crystal  method  remark  result  measured
MgIn/AlP (001) interface  r2SCAN with HSE06 band edges  this method failed its lab check  Schottky barrier height for electrons 0.61 eV; Schottky barrier height for holes 1.64 eV  -
monoclinic Cr3Te4  r2SCAN+rVV10  -  net magnetic moment μ 1.4 Bohr magnetons per atom  saturation moment per atom = 0.986 μB (monoclinic)